DFT results

DFT-PBEsol run on AlGaP2 (No. 156) finished: unit cell volume = 81.18 Å³, number of formula units Z = 1, volume per atom = 20.30 Å³
PET-OMAD-S (machine-learned potential) run on Ag3AuRh2Zn6 (No. 107) finished: unit cell volume = 347.5 Å³, number of formula units Z = 2
PET-MAD-S 1.6 (machine-learned potential) run on antifluorite potassium telluride finished: unit cell volume (Z = 4) = 542.1 Å³, volume per atom = 45.17 Å³
DFT-PBEsol run on HfZrIn2N4 (Imma) finished: unit cell volume = 389.2 Å³, number of formula units Z = 4, volume per atom = 12.16 Å³
HISS run on CuO8Zn7 (No. 123) finished: unit cell volume = 153.2 Å³, number of formula units Z = 1
DFT (r2SCAN) run on TaTiSi (P4/nmm) finished: unit cell volume = 99.17 Å³, number of formula units Z = 2
DFT (r2SCAN) run on Co4DyIn (No. 216) finished: unit cell volume = 352.3 Å³, number of formula units Z = 4, volume per atom = 14.68 Å³
DFT (r2SCAN) run on TbTi2Ga4 (I4/mmm) finished: unit cell volume (14 atoms) = 247.8 Å³
r2SCAN+U run on LiO6OsU (No. 163) finished: unit cell volume (18 atoms) = 205.7 Å³
DFT-PBE run on Nb3Si4Zr (No. 6) finished: unit cell volume (Z = 1) = 128.3 Å³
SevenNet-l3i5 (machine-learned potential) run on tilasite (AsCaFMgO4) finished: unit cell volume (Z = 4) = 407.7 Å³, volume per atom = 12.74 Å³
DFT (r2SCAN) run on Cu2ScSi3 (No. 12) finished: unit cell volume (Z = 4) = 356.9 Å³
PET-MAD-S 1.6 (machine-learned potential) run on Nb2O5 (Pmmn) finished: unit cell volume (Z = 2) = 196.3 Å³
DFT (r2SCAN) run on B3VW4 (No. 63) finished: unit cell volume (32 atoms) = 365.8 Å³, volume per atom = 11.43 Å³
DFT (r2SCAN) run on Mg2PdSn (No. 194) finished: unit cell volume = 157.7 Å³, number of formula units Z = 2
DFT (r2SCAN) run on BMgMnY2 (No. 123) finished: unit cell volume (5 atoms) = 110.3 Å³
DFT (r2SCAN) run on TlBiO2 (R-3m) finished: unit cell volume (hexagonal axes, 12 atoms) = 218.9 Å³
r2SCAN+rVV10 run on CsI6RbTl2 (No. 225) finished: unit cell volume = 1840 Å³, number of formula units Z = 4, volume per atom = 46.01 Å³
DFT-PBEsol run on ScLiZnAl (F-43m) finished: unit cell volume (16 atoms) = 252.6 Å³
r2SCAN+rVV10 run on CrO12P2Sn2 (No. 60) finished: unit cell volume (Z = 4) = 930.2 Å³
DFT (r2SCAN) run on Mo2N4TaW (No. 38) finished: unit cell volume (Z = 2) = 164.6 Å³
MACE-MPA-0 (machine-learned potential) run on HfNiSi2 (No. 31) finished: unit cell volume = 112.2 Å³, number of atoms in the cell = 8, volume per atom = 14.03 Å³
MACE-MPA-0 (machine-learned potential) run on CN2Sr6Te (No. 123) finished: unit cell volume (Z = 1) = 265.9 Å³
DFT-PBE run on PbSe (I4/m) finished: unit cell volume = 1050 Å³, number of formula units Z = 16, volume per atom = 32.80 Å³
DFT (r2SCAN) run on Gd2PdAl6Si4 (R-3m) finished: unit cell volume (hexagonal axes, Z = 3) = 762.1 Å³
r2SCAN+rVV10 run on EuBi2 (I41/amd) finished: unit cell volume = 749.8 Å³, number of atoms in the cell = 24, volume per atom = 31.24 Å³
r2SCAN+SOC run on AgIn8 (No. 139) finished: unit cell volume (18 atoms) = 447.2 Å³
hybrid DFT (HSE06) run on W2RuAl (Cmmm) finished: unit cell volume = 118.5 Å³, number of atoms in the cell = 8, volume per atom = 14.82 Å³
DFT (r2SCAN) run on OSi2Ti5 (No. 62) finished: unit cell volume (32 atoms) = 446.7 Å³, volume per atom = 13.96 Å³
DFT (r2SCAN) run on TlZr3 (No. 223) finished: unit cell volume (Z = 2) = 180.4 Å³
DFT-PBE run on AlMg (No. 51) finished: unit cell volume (4 atoms) = 77.12 Å³
DFT (r2SCAN) run on Hg5SnSe5Te (Pmm2) finished: unit cell volume = 383.5 Å³, number of atoms in the cell = 12